At the r²SCAN level, MgPd2Pt4 (space group C2/m) shows a density of states at the Fermi energy including spin-orbit interaction of 0.99 per eV per atom.
At the r²SCAN level, BaMg4In2 (space group R-3m) shows a spectral position of the reflectivity minimum of 420 nm and a minimum reflectance of the dip of 62 %.